DFT results

compound & space group & method & cell volume V (Z = 2) [Å³] \\
\hline
CaVP2Se6 & P-1 & r2SCAN+rVV10 & 494.6 \\